HSE06 hybrid DFT predicts that Ba4KF10 (I4/m) has a computed single-spin-channel band gap of 8.98 eV.
HSE06 hybrid DFT predicts that Rb3Cu2F6 (I4/mmm) has a computed single-spin-channel band gap of 3.91 eV.